compound; space group; theory; volume of the conventional unit cell [Å³]; number of atoms in the cell; volume per atom [Å³]
orthorhombic MgZnGeO4; Imma; MN15; 285.2; 28; 10.18